Simulation summary

r2SCAN run on LaSc5Ag4 (P4/mmm) finished: lanthanum 5d density of states at the Fermi energy per eV per lanthanum atom = 1.37, lanthanum 4f density of states at the Fermi energy per eV per lanthanum atom = 0.18, scandium 3d density of states at the Fermi energy per eV per scandium atom = 1.00, silver 4d density of states at the Fermi energy per eV per silver atom = 0.062
r2SCAN run on Sc4Ni2Ga5 (P2/m) finished: scandium 3d density of states at the Fermi energy per eV per scandium atom = 0.71, nickel 3d density of states at the Fermi energy per eV per nickel atom = 0.27, gallium 4s density of states at the Fermi energy per eV per gallium atom = 0.033, gallium 4p density of states at the Fermi energy per eV per gallium atom = 0.35
r2SCAN run on Ti4Ta2Nb5 (P-1) finished: titanium 3d density of states at the Fermi energy per eV per titanium atom = 1.56, tantalum 5d density of states at the Fermi energy per eV per tantalum atom = 0.97, niobium 4d density of states at the Fermi energy per eV per niobium atom = 1.10
r2SCAN run on Mg2Pd3Pt3 (Pmmm) finished: palladium 4d density of states at the Fermi energy per eV per palladium atom = 1.10, platinum 5d density of states at the Fermi energy per eV per platinum atom = 1.10
r2SCAN run on V4AlSiC2 (P-6m2) finished: vanadium 3d density of states at the Fermi energy per eV per vanadium atom = 0.80, aluminum 3p density of states at the Fermi energy per eV per aluminum atom = 0.058, silicon 3p density of states at the Fermi energy per eV per silicon atom = 0.18, carbon 2p density of states at the Fermi energy per eV per carbon atom = 0.036
r2SCAN run on Cr8Mn (I4/mmm) finished: chromium 3d density of states at the Fermi energy per eV per chromium atom = 0.30, manganese 3d density of states at the Fermi energy per eV per manganese atom = 0.47
r2SCAN run on Ca2Pd5Bi (I4mm) finished: calcium 3d density of states at the Fermi energy per eV per calcium atom = 0.25, palladium 4d density of states at the Fermi energy per eV per palladium atom = 0.31, bismuth 6s density of states at the Fermi energy per eV per bismuth atom = 0.25, bismuth 6p density of states at the Fermi energy per eV per bismuth atom = 0.62
r2SCAN run on FeNi5Pt6 (Cmmm) finished: iron 3d density of states at the Fermi energy per eV per iron atom = 0.32, nickel 3d density of states at the Fermi energy per eV per nickel atom = 1.15, platinum 5d density of states at the Fermi energy per eV per platinum atom = 0.47
r2SCAN run on NiRuGaAl (F-43m) finished: nickel 3d density of states at the Fermi energy per eV per nickel atom = 0.55, ruthenium 4d density of states at the Fermi energy per eV per ruthenium atom = 0.70, gallium 4s density of states at the Fermi energy per eV per gallium atom = 0.013, gallium 4p density of states at the Fermi energy per eV per gallium atom = 0.16, aluminum 3p density of states at the Fermi energy per eV per aluminum atom = 0.14
r2SCAN run on LaRhAu2 (C2/c) finished: lanthanum 5d density of states at the Fermi energy per eV per lanthanum atom = 0.41, lanthanum 4f density of states at the Fermi energy per eV per lanthanum atom = 0.043, rhodium 4d density of states at the Fermi energy per eV per rhodium atom = 0.41, gold 5d density of states at the Fermi energy per eV per gold atom = 0.070
r2SCAN run on YMgCuGa (F-43m) finished: yttrium 4d density of states at the Fermi energy per eV per yttrium atom = 0.54, copper 3d density of states at the Fermi energy per eV per copper atom = 0.068, gallium 4s density of states at the Fermi energy per eV per gallium atom = 0.013, gallium 4p density of states at the Fermi energy per eV per gallium atom = 0.36
r2SCAN run on ScMgGa3 (Cmcm) finished: scandium 3d density of states at the Fermi energy per eV per scandium atom = 0.52, gallium 4s density of states at the Fermi energy per eV per gallium atom = 0.024, gallium 4p density of states at the Fermi energy per eV per gallium atom = 0.19
r2SCAN run on LaY2ScS4 (P2/m) finished: lanthanum 5d density of states at the Fermi energy per eV per lanthanum atom = 0.70, lanthanum 4f density of states at the Fermi energy per eV per lanthanum atom = 0.22, yttrium 4d density of states at the Fermi energy per eV per yttrium atom = 0.71, scandium 3d density of states at the Fermi energy per eV per scandium atom = 1.22, sulfur 3p density of states at the Fermi energy per eV per sulfur atom = 0.073
r2SCAN run on Ca2MgCu4 (I4/mcm) finished: calcium 3d density of states at the Fermi energy per eV per calcium atom = 0.40, copper 3d density of states at the Fermi energy per eV per copper atom = 0.061
r2SCAN run on CoNi3Pt (P21/m) finished: cobalt 3d density of states at the Fermi energy per eV per cobalt atom = 0.89, nickel 3d density of states at the Fermi energy per eV per nickel atom = 1.31, platinum 5d density of states at the Fermi energy per eV per platinum atom = 0.73
r2SCAN run on Pd4Pt5Cu2 (C2/m) finished: palladium 4d density of states at the Fermi energy per eV per palladium atom = 1.17, platinum 5d density of states at the Fermi energy per eV per platinum atom = 1.33, copper 3d density of states at the Fermi energy per eV per copper atom = 0.34
r2SCAN run on Ti3TaNi2 (P4/mmm) finished: titanium 3d density of states at the Fermi energy per eV per titanium atom = 1.28, tantalum 5d density of states at the Fermi energy per eV per tantalum atom = 0.49, nickel 3d density of states at the Fermi energy per eV per nickel atom = 0.63
r2SCAN run on ZrNbN2 (Pbcm) finished: zirconium 4d density of states at the Fermi energy per eV per zirconium atom = 0.43, niobium 4d density of states at the Fermi energy per eV per niobium atom = 0.61, nitrogen 2p density of states at the Fermi energy per eV per nitrogen atom = 0.080
r2SCAN run on Cr2CoRh9 (P4/mmm) finished: chromium 3d density of states at the Fermi energy per eV per chromium atom = 0.75, cobalt 3d density of states at the Fermi energy per eV per cobalt atom = 0.84, rhodium 4d density of states at the Fermi energy per eV per rhodium atom = 0.80
r2SCAN run on Hf2Pt9Cu (P4/mmm) finished: hafnium 5d density of states at the Fermi energy per eV per hafnium atom = 0.29, platinum 5d density of states at the Fermi energy per eV per platinum atom = 0.73, copper 3d density of states at the Fermi energy per eV per copper atom = 0.49
r2SCAN run on TiV5Mn4 (P4/mmm) finished: titanium 3d density of states at the Fermi energy per eV per titanium atom = 0.76, vanadium 3d density of states at the Fermi energy per eV per vanadium atom = 0.66, manganese 3d density of states at the Fermi energy per eV per manganese atom = 0.29
r2SCAN run on LaRuCuGa2 (P4/nmm) finished: lanthanum 5d density of states at the Fermi energy per eV per lanthanum atom = 0.63, lanthanum 4f density of states at the Fermi energy per eV per lanthanum atom = 0.091, ruthenium 4d density of states at the Fermi energy per eV per ruthenium atom = 0.81, copper 3d density of states at the Fermi energy per eV per copper atom = 0.11, gallium 4s density of states at the Fermi energy per eV per gallium atom = 0.046, gallium 4p density of states at the Fermi energy per eV per gallium atom = 0.47
r2SCAN run on SrMg2In2 (I4/mmm) finished: strontium 4d density of states at the Fermi energy per eV per strontium atom = 0.51, indium 5s density of states at the Fermi energy per eV per indium atom = 0.035, indium 5p density of states at the Fermi energy per eV per indium atom = 0.92
r2SCAN run on Ti12NiZn3 (P4/mmm) finished: titanium 3d density of states at the Fermi energy per eV per titanium atom = 1.10, nickel 3d density of states at the Fermi energy per eV per nickel atom = 0.62, zinc 3d density of states at the Fermi energy per eV per zinc atom = 0.022
r2SCAN run on RhPtZn6 (Pmm2) finished: rhodium 4d density of states at the Fermi energy per eV per rhodium atom = 0.48, platinum 5d density of states at the Fermi energy per eV per platinum atom = 0.21, zinc 3d density of states at the Fermi energy per eV per zinc atom = 0.007
r2SCAN run on Y5Ni2Ga (I4/mcm) finished: yttrium 4d density of states at the Fermi energy per eV per yttrium atom = 1.03, nickel 3d density of states at the Fermi energy per eV per nickel atom = 0.29, gallium 4s density of states at the Fermi energy per eV per gallium atom = 0.026, gallium 4p density of states at the Fermi energy per eV per gallium atom = 0.65
r2SCAN run on V3C2As (P63/mmc) finished: vanadium 3d density of states at the Fermi energy per eV per vanadium atom = 1.17, carbon 2p density of states at the Fermi energy per eV per carbon atom = 0.085, arsenic 4s density of states at the Fermi energy per eV per arsenic atom = 0.026, arsenic 4p density of states at the Fermi energy per eV per arsenic atom = 0.14
r2SCAN run on Rh2AuGe4 (R-3m) finished: rhodium 4d density of states at the Fermi energy per eV per rhodium atom = 0.46, gold 5d density of states at the Fermi energy per eV per gold atom = 0.12, germanium 4s density of states at the Fermi energy per eV per germanium atom = 0.090, germanium 4p density of states at the Fermi energy per eV per germanium atom = 0.32
r2SCAN run on Rh3SnBi2 (Cmcm) finished: rhodium 4d density of states at the Fermi energy per eV per rhodium atom = 0.50, tin 5s density of states at the Fermi energy per eV per tin atom = 0.043, tin 5p density of states at the Fermi energy per eV per tin atom = 0.36, bismuth 6s density of states at the Fermi energy per eV per bismuth atom = 0.059, bismuth 6p density of states at the Fermi energy per eV per bismuth atom = 0.35
r2SCAN run on NbPd9Zn2 (P4/mmm) finished: niobium 4d density of states at the Fermi energy per eV per niobium atom = 0.65, palladium 4d density of states at the Fermi energy per eV per palladium atom = 0.69, zinc 3d density of states at the Fermi energy per eV per zinc atom = 0.012
r2SCAN run on YSc4Ag5 (P4/mmm) finished: yttrium 4d density of states at the Fermi energy per eV per yttrium atom = 0.85, scandium 3d density of states at the Fermi energy per eV per scandium atom = 0.88, silver 4d density of states at the Fermi energy per eV per silver atom = 0.060
r2SCAN run on Hf2Ta4Al3C3 (C2/c) finished: hafnium 5d density of states at the Fermi energy per eV per hafnium atom = 0.39, tantalum 5d density of states at the Fermi energy per eV per tantalum atom = 0.51, aluminum 3p density of states at the Fermi energy per eV per aluminum atom = 0.12, carbon 2p density of states at the Fermi energy per eV per carbon atom = 0.066